{"compound": "lithium aluminum disulfide", "space_group": "P-3m1, no. 164", "method": "r²SCAN+D3(BJ)", "unit-cell volume (4 atoms) [Å³]": 62.55}
{"compound": "SeTe2", "space_group": "P3m1, no. 156", "method": "optB86b-vdW", "cell volume V (3 atoms) [Å³]": 87.78}
{"compound": "CuTe4Zn3", "space_group": "P-43m, no. 215", "method": "r²SCAN+rVV10", "volume of the unit cell [Å³]": 216.9, "number of atoms in the cell": 8}
{"compound": "InOSn3", "space_group": "Pm-3m, no. 221", "method": "MACE-MPA-0 (machine-learned potential)", "volume of the unit cell [Å³]": 115.8, "number of formula units Z": 1}
{"compound": "GaN3ScY", "space_group": "P3m1, no. 156", "method": "DFT (PBE)", "volume of the conventional unit cell [Å³]": 71.93, "number of atoms in the cell": 6}
{"compound": "BNT", "space_group": "C2/m, no. 12", "method": "DFT (r2SCAN)", "conventional cell volume [Å³]": 305.3, "number of atoms in the cell": 20, "volume per atom [Å³]": 15.26}
{"compound": "RuTmZn", "space_group": "Imma, no. 74", "method": "DFT (r2SCAN)", "unit cell volume [Å³]": 207.1, "number of formula units Z": 4}
{"compound": "Ag2SSe5Ta2", "space_group": "Cm, no. 8", "method": "PET-OMAD-S (machine-learned potential)", "unit cell volume (20 atoms) [Å³]": 402.4, "volume per atom [Å³]": 20.12}
{"compound": "Ti2WGe6", "space_group": "C222", "method": "PET-OMAD-S (machine-learned potential)", "unit cell volume [Å³]": 273.6, "number of atoms in the cell": 18}
{"compound": "STa2", "space_group": "P-3m1, no. 164", "method": "r²SCAN+rVV10", "unit cell volume (6 atoms) [Å³]": 111.7, "volume per atom [Å³]": 18.61}
{"compound": "BrCaPSr", "space_group": "R3m, no. 160", "method": "DFT (r2SCAN)", "unit cell volume (hexagonal axes) [Å³]": 355.0, "number of atoms in the cell": 12}
{"compound": "C40 vanadium disilicide", "method": "SCAN", "cell volume [Å³]": 112.3, "number of formula units Z": 3}
{"compound": "Lu2O7ScTa", "space_group": "Cmcm, no. 63", "method": "MACE-MPA-0 (machine-learned potential)", "volume of the conventional unit cell (44 atoms) [Å³]": 549.2, "volume per atom [Å³]": 12.48}
{"compound": "CN3Ti4", "space_group": "C2/m, no. 12", "method": "SevenNet-0 (machine-learned potential)", "unit cell volume [Å³]": 155.6, "number of atoms in the cell": 16, "volume per atom [Å³]": 9.724}
{"compound": "C2GeSi2Sn", "space_group": "Cm, no. 8", "method": "SevenNet-0 (machine-learned potential)", "remark": "doubtful: it relaxed to a cell whose proportions differ from the given one's by over 8%", "cell volume V (12 atoms) [Å³]": 180.2}
{"compound": "BeMgTe2", "space_group": "R3m, no. 160", "method": "r²SCAN+rVV10", "conventional cell volume (hexagonal axes, 12 atoms) [Å³]": 332.0, "volume per atom [Å³]": 27.67}
{"compound": "Co3FeZr2", "space_group": "R-3m, no. 166", "method": "DFT (r2SCAN)", "volume of the unit cell (hexagonal axes) [Å³]": 256.9, "number of atoms in the cell": 18, "volume per atom [Å³]": 14.27}
{"compound": "Li2NiO20P4Ti4", "space_group": "P-1, no. 2", "method": "r²SCAN+U", "unit-cell volume [Å³]": 342.6, "number of formula units Z": 1, "volume per atom [Å³]": 11.05}
{"compound": "Na2PdC2", "space_group": "P-3m1", "method": "DFT (r2SCAN)", "volume of the conventional unit cell [Å³]": 89.19, "number of formula units Z": 1}
{"compound": "Al2Ga2InN5", "space_group": "Imm2, no. 44", "method": "PET-MAD-S 1.6 (machine-learned potential)", "unit cell volume [Å³]": 234.8, "number of atoms in the cell": 20}
{"compound": "B2 CoGa", "method": "DFT (PBE)", "volume of the unit cell (2 atoms) [Å³]": 23.92}
{"compound": "O4SiV2", "space_group": "Pnma, no. 62", "method": "r²SCAN+U", "cell volume (28 atoms) [Å³]": 309.7}
{"compound": "cubic aluminium antimonide", "method": "PET-MAD-S 1.6+D3(BJ) (machine-learned potential)", "volume of the unit cell (8 atoms) [Å³]": 232.9}
{"compound": "Al2In3P2Sb3", "space_group": "R3m, no. 160", "method": "DFT (PBEsol)", "unit-cell volume (hexagonal axes, 30 atoms) [Å³]": 854.4}